Task: estimate the DFT (PBEsol) result for Na2Te [Fm-3m] (at 6 GPa).
Answer: shear modulus (VRH average) 11.32 GPa, aggregate Young's modulus Y (VRH) 31.27 GPa, elastic stiffness coefficient c11 56.49 GPa, elastic stiffness coefficient c12 37.49 GPa and elastic stiffness coefficient c44 12.73 GPa

Task: estimate the DFT (PBEsol) result for Ir (-1.5% biaxial strain in the (001) plane).
Answer: phonon-induced electrical resistivity parallel to the basal plane at room temperature 4.068 μΩ-cm, ρ_ph(300 K) along c 3.902 μΩ-cm, total EPC strength λ 0.384 and electron mean free path (EMFP) at room temperature 9.730 nm
As measured, unstrained Ir (Fm-3m) has a resistivity of 5.3 μΩ cm (298 K, near room temperature) and an electron–phonon coupling constant of 0.33 (by McMillan's formula, from Tc and Debye temperature with mu* = 0.13). As measured, unstrained Ir (fcc, Fm-3m) has a resistivity of 4.7 μΩ cm.

Task: estimate the PET-OMat-S (machine-learned potential) result for half-Heusler TiPtSn [F4̄3m, #216].
Answer: formation enthalpy -0.84 eV/atom

Task: estimate the DFT (r2SCAN) result for Cs4Pb3P4S15 [P1].
Answer: crystallographic density D_x 3.67 g/cm^3 and cohesive energy (E_coh) 3.46 eV/atom

Task: estimate the r2SCAN+rVV10 result for CoMnS₂ [I4̄2d, #122].
Answer: cell volume per atom 19.1 Å^3/atom

Q: What does r2SCAN+rVV10 give for TaNbN₂Br₂ [Pmm2, #25]?
A: The crystallographic density D_x is 6.65 g/cm^3, the energy above the lowest-energy combination of other phases is 59 meV/atom, the cohesive energy (E_coh) is 5.79 eV/atom and the Fermi-level density of states is 0.22 per eV per atom.

Task: estimate the DFT (r2SCAN) result for CoVO₄ [P2/c, #13] (no spin).
Answer: crystallographic density D_x 5.37 g/cm^3 and cohesive energy (E_coh) 5.41 eV/atom

Q: What does DFT (r2SCAN) give for CaNH [Pmmn, #59]?
A: The formation enthalpy is -0.88 eV/atom.